DFT results

At the rigid-ion Morse (force field) level, monoclinic LiAlSiGeO₆ (C2) shows a volume of the unit cell of 412.3 Å³ and a number of formula units Z of 4. According to r2SCAN meta-GGA, orthorhombic PtSi (Pnma) has a unit cell volume of 120.6 Å³ and a number of atoms in the cell of 8. At the r²SCAN+rVV10 level, orthorhombic BiIn₂Se₄ (Imma) shows a volume of the conventional unit cell (28 atoms) of 816.5 Å³. At the r2SCAN meta-GGA level, trigonal AgCuAl₄ (P3m1) shows a cell volume of 92.23 Å³ and a number of atoms in the cell of 6. At the PET-OMat-S (machine-learned potential) level, GeSi2O6 (C2) shows a unit-cell volume of 245.6 Å³, a number of formula units Z of 2 and a volume per atom of 13.64 Å³. According to r2SCAN meta-GGA, cubic BaZr₃O₄F₆ (Fm-3m) has a unit cell volume of 1343 Å³, a number of formula units Z of 8 and a volume per atom of 11.99 Å³. According to revPBE, monoclinic Li₄NbAu₃O₈ (C2/m) has a volume of the unit cell of 394.6 Å³ and a number of formula units Z of 2. According to r²SCAN+rVV10, monoclinic SnIr₂Te₂S (P2₁) has a unit-cell volume (Z = 2) of 246.0 Å³. According to vdW-DF, orthorhombic BaTiRhP₂ (F222) has a conventional cell volume (20 atoms) of 438.8 Å³. At the optB86b-vdW level, Ga2SeS (P321) shows a cell volume V of 1352 Å³ and a number of atoms in the cell of 56. At the HSE06 hybrid DFT level, tetragonal AgAl₂AsSe₂ (I-4m2) shows a unit cell volume of 290.0 Å³, a number of atoms in the cell of 12 and a volume per atom of 24.17 Å³. According to r2SCAN meta-GGA, monoclinic CdSnO₃ (Cm) has a cell volume of 251.2 Å³ and a number of atoms in the cell of 20.